Simulation summary

Y2VPt9 (#123) / r²SCAN / bulk modulus K: 203 GPa